LiSrSnSi (space group Cmcm); r²SCAN; total magnetic moment per formula unit: 0.00 μB